Simulation summary

| Compound | Space group | Method | Static refractive index n(0) | Electronic dielectric constant | Index of refraction n for 589 nm light | V_d | Direct absorption edge (α = 1 μm⁻¹) [eV] | Calculated E_onset − E_g [eV] |
|---|---|---|---|---|---|---|---|---|
| IrF3 | Fd-3m | r²SCAN shifted to the HSE06 gap | 1.74 | 3.01 | 1.79 | 17 | 3.59 | 0.10 |